Task: estimate the GGA-PBEsol result for CsSrBiBr6 (space group P312) (-0.8% biaxial strain in the (11-20) plane).
Answer: strain energy 0.147 meV atom⁻¹ and ⟨σ∥⟩ (tension positive) -0.068 GPa

Q: What does r2SCAN+rVV10 give for glassy Ge26Sb35Se39 (remark: a learned potential made the glass; this method failed its lab check; its conductivities tend to be low)?
A: The vibrational thermal conductivity at 600 K in the Allen–Feldman model is 0.162 W/mK.